Computed values

La3Ag9Zn2 (space group Immm) | r²SCAN | volume: 22 Å³/atom
(001) Ta<sub>3</sub>Mo surface (space group Pmma), slab thickness = 9.2 Å | r²SCAN | calculated band gap: 0.0 eV
D019 YAl3 (space group P63/mmc) | r²SCAN | field gradient Vzz (Y): 1.96 ×10²¹ V/m² | field gradient's asymmetry (Y): 0.00 | field gradient Vzz (Al): 0.21 ×10²¹ V/m² | field gradient's asymmetry (Al): 0.68 | quadrupole coupling size (Al): 0.745 MHz | highest NQR line (Al): 0.208 MHz
Nb6FeIn (space group Pm-3) | r²SCAN | states at the Fermi level: 0.86 per eV per atom
ZrPdAl2 (space group Cmcm) | r²SCAN | interband ε2 (0.5 eV): 20 | interband ε2 (0.75 eV): 19 | interband ε2 (1 eV): 24 | interband ε2 (1.25 eV): 30 | interband ε2 (1.5 eV): 27 | interband ε2 (2 eV): 24
Fr<sub>2</sub>CsH<sub>3</sub> (space group I4/mmm) | r²SCAN | lowest optical phonon at the zone centre (negative if imaginary): 22.15 cm⁻¹ | mean electronic relative permittivity: 3.072 | long-wavelength refractive index (mean over directions): 1.753 | birefringence (extraordinary less ordinary index): -0.002
CrV<sub>2</sub>Te<sub>6</sub> (space group C2/m) | r2SCAN+rVV10 | calculated band gap with spin-orbit coupling: 0.00 eV
K<sub>2</sub>Co<sub>2</sub>PtO<sub>6</sub> (space group C2/m) | r2SCAN+U shifted to the HSE06 gap | onset of direct absorption at 1 per μm: 4.07 eV | calculated onset above band gap: 0.14 eV | onset of direct absorption at 10 per μm: 4.21 eV | direct absorption at 589 nm: 0.00 per μm | efficiency of an ideal solar cell 0.5 μm thick by direct absorption: 0.0 %